tetragonal La<sub>4</sub>Rh<sub>2</sub>Au (#122); r²SCAN; second-order elastic constant C<sub>11</sub>: 86.6 GPa; second-order elastic constant C<sub>12</sub>: 40.5 GPa; second-order elastic constant C<sub>13</sub>: 43.5 GPa; second-order elastic constant C<sub>33</sub>: 84.1 GPa; second-order elastic constant C<sub>44</sub>: 8.4 GPa; second-order elastic constant C<sub>66</sub>: 6.5 GPa
monoclinic Ba<sub>3</sub>Ca<sub>2</sub>Au<sub>4</sub> (#12); r²SCAN; second-order elastic constant C<sub>44</sub>: 9.1 GPa; second-order elastic constant C<sub>55</sub>: 5.9 GPa; second-order elastic constant C<sub>66</sub>: 14.3 GPa; second-order elastic constant C<sub>15</sub>: 10.4 GPa; second-order elastic constant C<sub>25</sub>: 4.4 GPa; second-order elastic constant C<sub>35</sub>: 4.2 GPa
monoclinic PbCu<sub>2</sub>O<sub>2</sub> (#15); r²SCAN; second-order elastic constant C<sub>11</sub>: 98.1 GPa; second-order elastic constant C<sub>12</sub>: 52.8 GPa; second-order elastic constant C<sub>13</sub>: 58.1 GPa; second-order elastic constant C<sub>22</sub>: 69.7 GPa; second-order elastic constant C<sub>23</sub>: 44.1 GPa; second-order elastic constant C<sub>33</sub>: 97.3 GPa
ScHf3N (Pmn21); r²SCAN; second-order elastic constant C<sub>11</sub>: 262 GPa; second-order elastic constant C<sub>12</sub>: 54.9 GPa; second-order elastic constant C<sub>13</sub>: 76.7 GPa; second-order elastic constant C<sub>22</sub>: 202 GPa; second-order elastic constant C<sub>23</sub>: 62.5 GPa; second-order elastic constant C<sub>33</sub>: 239 GPa